DFT results

Within r²SCAN, tetragonal BaCaGa (I4mm) is found to have a worst-axis resistivity scaling figure of merit ρ0 × λ of 74.0 ×10⁻¹⁶ Ω m².